Within r2SCAN+rVV10 shifted to the HSE06 gap, HfTeSe4 in P2/m is found to have a refractive index (589 nm, nearly ⊥ bc plane) of 3.77, a n at 589 nm along the indicatrix axis 4° from the crystallographic c axis of 5.26 and an index of refraction along b at a wavelength of 589 nm of 5.80.
LiCm5S8 in I-4 was studied in r2SCAN shifted to the HSE06 gap, where its RI at 589 nm (polarization ⊥ c) equals 2.93 and its RI at 589 nm (along c) equals 2.95.
Within r2SCAN+rVV10 shifted to the HSE06 gap, ordered Cs0.75K0.25S in Immm is found to have a refractive index n along [100] at λ = 589 nm of 1.82, an index of refraction along b at a wavelength of 589 nm of 2.04 and a RI at 589 nm (along c) of 1.82.
Within r2SCAN+U shifted to the HSE06 gap, Co2 Ga1 O7 Sr2 Y1 in Ima2 is found to have a refractive index n along [100] at λ = 589 nm of 2.00, an index of refraction along b at a wavelength of 589 nm of 2.02 and a RI at 589 nm (along c) of 2.02.
mercury gallium selenide (HgGa2Se2) in R-3m was studied in r2SCAN+rVV10 shifted to the HSE06 gap, where its RI at 589 nm (polarization ⊥ c) equals 3.11 and its RI at 589 nm (along c) equals 3.23.
KSc(CO3)2 in R-3 was studied in r2SCAN shifted to the HSE06 gap, where its RI at 589 nm (polarization ⊥ c) equals 1.72 and its RI at 589 nm (along c) equals 1.53.
GdCu3(OH)6Cl3 in P-3m1 was studied in r2SCAN shifted to the HSE06 gap, where its RI at 589 nm (polarization ⊥ c) equals 1.84 and its RI at 589 nm (along c) equals 1.80.
lithium thallium calcium fluoride (LiTlCaF6) in P4_2nm was studied in r2SCAN shifted to the HSE06 gap, where its RI at 589 nm (polarization ⊥ c) equals 1.51 and its RI at 589 nm (along c) equals 1.55.